Simulation summary

At the TM level, Na2TlTaSe4 (I-42m, #121) shows a unit cell volume (16 atoms) of 426.0 Å³ and a volume per atom of 26.63 Å³.

According to DFT (PBEsol), cubic perovskite lead zirconate has a conventional cell volume (Z = 1) of 71.29 Å³.

According to PBE+D3, Ga4Se3S (P3m1, #156) has a unit cell volume of 195.5 Å³, a number of formula units Z of 1 and a volume per atom of 24.44 Å³.

According to r2SCAN-L, MnPt4Pd3 (I4/mmm) has a cell volume of 245.1 Å³ and a number of atoms in the cell of 16.